Calculated properties

β-CN2Sr
functional: r²SCAN
mean Bader effective charge QB of Sr: 1.63 e
mean Bader effective charge QB of C: 1.70 e
mean Bader effective charge QB of N: -1.67 e

La3Pd2Sn7 (space group Cmmm)
functional: r²SCAN
mean Bader effective charge QB of La: 1.45 e
mean Bader effective charge QB of Pd: -0.97 e
mean Bader effective charge QB of Sn: -0.34 e

Mo5SiP2 (space group Immm)
functional: r²SCAN
mean Bader effective charge QB of Mo: 0.49 e
mean Bader effective charge QB of Si: -0.44 e
mean Bader effective charge QB of P: -1.01 e

As3BaSr3 (space group P213)
functional: r2SCAN+rVV10
mean Bader effective charge QB of Ba: 1.23 e
mean Bader effective charge QB of Sr: 1.39 e
mean Bader effective charge QB of As: -1.80 e

Ta4Ni4Ir5 (space group I4/m)
functional: r²SCAN
mean Bader effective charge QB of Ta: 1.54 e
mean Bader effective charge QB of Ni: -0.23 e
mean Bader effective charge QB of Ir: -1.04 e

Ag6CaSc5 (space group Immm)
functional: r²SCAN
mean Bader effective charge QB of Ca: 1.32 e
mean Bader effective charge QB of Sc: 1.53 e
mean Bader effective charge QB of Ag: -1.50 e

C7H10O6 (space group P21)
functional: r2SCAN+rVV10
mean Bader effective charge QB of C: 0.74 e
mean Bader effective charge QB of H: 0.19 e
mean Bader effective charge QB of O: -1.19 e

AsAu2K4Sb (space group Amm2)
functional: r2SCAN+rVV10
mean Bader effective charge QB of K: 0.75 e
mean Bader effective charge QB of Au: -0.63 e
mean Bader effective charge QB of Sb: -0.82 e
mean Bader effective charge QB of As: -0.94 e

Nb2VZn (space group P4/mmm)
functional: r²SCAN
mean Bader effective charge QB of Nb: 0.26 e
mean Bader effective charge QB of V: 0.22 e
mean Bader effective charge QB of Zn: -0.74 e

defect chalcopyrite Ga2HgS4 (space group I-4)
functional: r²SCAN
mean Bader effective charge QB of Hg: 0.61 e
mean Bader effective charge QB of Ga: 1.32 e
mean Bader effective charge QB of S: -0.81 e

BaIO2Sb (space group Cmcm)
functional: r2SCAN+rVV10
mean Bader effective charge QB of Ba: 1.57 e
mean Bader effective charge QB of Sb: 1.85 e
mean Bader effective charge QB of O: -1.34 e
mean Bader effective charge QB of I: -0.74 e

Cr3Ir (space group Pm-3n)
functional: r²SCAN
mean Bader effective charge QB of Cr: 0.62 e
mean Bader effective charge QB of Ir: -1.87 e